Simulation summary

Crystal  Symmetry  Theory  AFM–PM transition temperature T<sub>N</sub> [K]  Mean-field critical temperature [K]  Curie-Weiss temperature θ<sub>CW</sub> [K]  Energy width of the spin-wave spectrum [meV]  Largest spin-wave velocity [km/s]  Lowest magnon velocity [km/s]
MnHfSnO6  P42nm  r²SCAN+U  11  16  11  4.6  0.52  0.43